First-principles data

Within r2SCAN + SOC, Ti3Te (space group Pm-3m) is found to have an orbital moments (spins along [111], Ti) of -0.006 μB and an orbital moments (spins along [1 −1 0], Ti) of -0.004 μB.